DFT results

We ran SevenNet-l3i5 (machine-learned potential) on Mn₅Ge₃ (space group I4/mcm) and found that its volume of the unit cell (32 atoms) is 423.0 Å³.
When Mg₃CdS₄ (space group P4̄3m) is calculated with AM05, the volume of the unit cell is 189.7 Å³ and the number of formula units Z is 1.